When SrMg10Zn2 in Fmmm is calculated with r2SCAN, the L* (CIELAB colour) is 92, the redness (a*) is 0.00, the CIE b* is 0.00 and the chroma (C*$_{ab}$) is 0.00.
When AuYTe$_{2}$ in Cm, No. 8 is calculated with r²SCAN+rVV10, the rigidity modulus is 11.9 GPa, the Young's modulus is 31.8 GPa, the Poisson's ratio is 0.34, the ρ$_{calc}$ is 7.75 g cm⁻³, the bulk modulus is 32.2 GPa and the A$_{U}$ is 7.0.
When PtCo$_{7}$ in Fm-3m, No. 225 is calculated with r2SCAN, the local magnetic moment on Pt is 0.36 μ_B.
We ran DD-RSH-CAM on Mg incorporated on the Na sublattice in ordered Rb$_{0.5}$Na$_{0.5}$ZnP in P-3m1, No. 164 (remark: further charges may be stable) and found that its transition level ε(0/+) measured from the VBM is 1.80 eV and its transition level ε(0/+) measured down from the CBM is 0.02 eV.
We ran PBEsol on Mn2Fe2Ni in I4mm (remark: doubtful) and found that its lowest ω$_{opt}$(Γ) (< 0 if imaginary) is 121.8 1/cm.
When substitutional Se paired with the H interstitial in silicon is calculated with HSE06 (remark: shallow levels aren't counted), the max. stable charge state is 1 e and the most negative thermodynamically stable charge state is 0 e.
We ran r2SCAN on Ta$_{2}$ScMgN$_{4}$ in P2/m, No. 10 and found that its Sc 3d projected DOS at the Fermi level (states/eV per Sc atom) is 0.27, its Ta 5d projected DOS at the Fermi level (states/eV per Ta atom) is 0.81 and its N 2p projected DOS at the Fermi level (states/eV per N atom) is 0.13.
When free carriers (electrons) in ordered Mg$_{0.5}$Zn$_{0.5}$O in P3m1, No. 156 is calculated with r²SCAN + SOC, the thermopower at room temperature for a doping level of 1e+18 cm⁻³ is -333 μV/K, the thermopower at room temperature for a doping level of 1e+19 cm⁻³ is -151 μV/K and the thermopower at room temperature for a doping level of 1e+20 cm⁻³ is -42 μV/K.
When Ir$_{2}$Mg$_{5}$La in Immm, No. 71 is calculated with r2SCAN, the stiffness coefficient c$_{44}$ is 17.4 GPa, the stiffness coefficient c$_{55}$ is 29.7 GPa and the stiffness coefficient c$_{66}$ is 51.6 GPa.
When AuK$_{2}$Cs$_{2}$Cl$_{3}$ in P4/mmm, No. 123 is calculated with MACE-MPA-0 (machine-learned potential), the shear modulus (VRH average) is 5.48 GPa, the Young's modulus (Voigt–Reuss–Hill average) is 14.34 GPa, the highest phonon frequency at q = 0 for the cell used in the calculation is 141.2 1/cm, the energy of mixing ΔE$_{mix}$ (reference states: K$_{4}$AuCl$_{3}$ and Cs$_{4}$AuCl$_{3}$, both in space group Pm-3m) is 22.39 meV atom⁻¹, the Poisson's ratio from the Hill-averaged bulk and shear moduli is 0.310 and the longitudinal wave speed c$_{L}$ in a polycrystal is 2.434 km/s.
We ran r²SCAN+U on Li4UF8 in Pnma and found that its heat of formation is -3.50 eV per atom.
When the P6$_{3}$/mmc WB$_{2}$(0001)/P-3m1 CaZn$_{2}$As$_{2}$(0001) interface is calculated with r²SCAN+rVV10, the shortest interatomic distance across the interface is 2.56 Å and the interfacial dipole energy is 0.89 eV.
When gadolinium titanate in Cmc2$_{1}$, No. 36 is calculated with r2SCAN, the distance to the convex hull is 30 meV atom⁻¹, the cohesive energy is 6.95 eV per atom and the ρ$_{calc}$ is 6.55 g cm⁻³. Experimentally, Gd2Ti2O7 (Fd-3m) has a density of 6660 kg/m³.
When Sn$_{4}$CoMn$_{3}$ in P4/mmm, No. 123 is calculated with AM05, the electronic density of states near the Fermi level (within about 0.2 eV) is 0.675 states/eV per atom, the spin polarization P close to the Fermi level is -21.45 % and the largest atomic spin magnetic moment is 3.190 μ_B.
When InRu$_{3}$Ta$_{2}$ in P4/mmm, No. 123 is calculated with r2SCAN, the DOS(E$_{F}$) (with SOC) is 0.51 per eV per atom.
When F on O's site in Ba4O3 in P-43m is calculated with HSE06, the transition level ε(0/+) measured from the VBM is 0.44 eV and the transition level ε(0/+) measured down from the CBM is 0.02 eV.
We ran rSCAN on Ga$_{5}$N$_{2}$PAs$_{2}$ in R3m, No. 160 and found that its electronic density of states near the Fermi level (within about 0.2 eV) is 0.053 states/eV per atom.
When ZrHf$_{2}$N$_{2}$ in R-3m, No. 166 is calculated with r2SCAN, the rigidity modulus is 143 GPa and the Young's modulus is 352 GPa.
We ran HSE06 on EuSr$_{2}$SbBr$_{3}$ in P4/mmm, No. 123 and found that its calculated band-gap energy is 1.82 eV.
When sodalite-type Al$_{3}$Li$_{4}$Si$_{3}$O$_{12}$Cl is calculated with r2SCAN, the number of 3p electrons per aluminum atom in filled states is 0.7, the VBM-referenced center of mass of the occupied Al 3p partial DOS is -3.23 eV, the number of 3p electrons per silicon atom in filled states is 0.9, the VBM-referenced center of mass of the occupied Si 3p partial DOS is -3.74 eV, the number of 2p electrons per oxygen atom in filled states is 5.2 and the VBM-referenced center of mass of the occupied O 2p partial DOS is -2.13 eV.
We ran r²SCAN+rVV10 shifted to the HSE06 gap on CuBaRbCl$_{4}$ in P2$_{1}$/m, No. 11 and found that its refractive index at 589 nm for light polarized along b is 1.73, its principal index of refraction at λ = 589 nm with vibration direction 36° from c is 1.76 and its RI at 589 nm (vibration direction 16° from a) is 1.77.
When NiO2 in P63mc (at 600 K) is calculated with r²SCAN+U+rVV10, the κ$_{L}$ is 120 W/(m K), the κ$_{L}$ (isotopically pure) is 130 W/(m K), the phonon thermal conductivity for a grain size of 100 nm is 66 W/(m K), the thermal diffusivity of the lattice is 30 mm²/s, the heat capacity at constant volume (C$_{v}$) is 3.81 MJ/(m³ K) and the heat-capacity-weighted phonon–phonon linewidth in per cent of frequency is 0.47.
When cattiite (Mg$_{3}$(PO$_{4}$)$_{2}$·22H$_{2}$O) is calculated with HSE06, the calculated band-gap energy is 6.82 eV.
When Zr$_{2}$Mg$_{2}$C in R-3m, No. 166 is calculated with r2SCAN, the calculated band-gap energy is 0.00 eV.
We ran PBEsol on Ni$_{2}$PtFeSi$_{5}$ in Imm2, No. 44 and found that its heat of formation is -0.41 eV per atom.
When Cu$_{2}$BaGe in P6$_{3}$/mmc, No. 194 is calculated with r2SCAN, the heat of formation is -0.28 eV per atom.
When Mo$_{10}$U$_{5}$B$_{24}$ in Pmmn, No. 59 is calculated with r2SCAN, the minimum B–B interatomic distance is 1.78 Å, the NN Mo–B separation is 2.25 Å and the NN U–B separation is 2.62 Å.
When Li6Sr3Ta2O11 in Pmma is calculated with r2SCAN, the electron mass parallel to the b-axis is 1.2 m_0, the m$_{e}$*[100] is 1.3 m_0 and the m$_{e}$*[001] is 1.8 m_0.
We ran r2SCAN on NaBH4 in P42/nmc and found that its stiffness coefficient c$_{11}$ is 44.2 GPa, its stiffness coefficient c$_{12}$ is 7.7 GPa, its stiffness coefficient c$_{13}$ is 12.0 GPa, its stiffness coefficient c$_{33}$ is 49.2 GPa, its stiffness coefficient c$_{44}$ is 9.9 GPa and its stiffness coefficient c$_{66}$ is 8.9 GPa.
We ran r²SCAN + SOC on holes in CaTiSiO5 in C2/c and found that its thermopower at 900 K for a doping level of 1e+18 cm⁻³ is 851 μV/K, its thermopower at 900 K for a doping level of 1e+19 cm⁻³ is 653 μV/K, its thermopower at 900 K for a doping level of 1e+20 cm⁻³ is 454 μV/K and its thermopower at 900 K for a doping level of 1e+21 cm⁻³ is 258 μV/K.
We ran r²SCAN + SOC on holes in Ba3Y2O6 in I4/mmm and found that its (PF/τ)_max (300 K, abs(S) ≥ 100 μV/K) is 5.7 ×10¹⁰ W/(m K² s).
We ran r²SCAN + SOC on p-type conduction in monoclinic lithium zirconate in C2/c, No. 15 and found that its thermopower at 900 K for a doping level of 1e+18 cm⁻³ is 882 μV/K, its thermopower at 900 K for a doping level of 1e+19 cm⁻³ is 684 μV/K, its thermopower at 900 K for a doping level of 1e+20 cm⁻³ is 486 μV/K and its thermopower at 900 K for a doping level of 1e+21 cm⁻³ is 292 μV/K.